Computed values

Formula & Space group & System & Functional & Average volume per atom [Å³ per atom] \\
\hline
Heusler Co2MnGa & Fm-3m & -0.8% uniaxial strain along [110] & PBEsol & 11.1 \\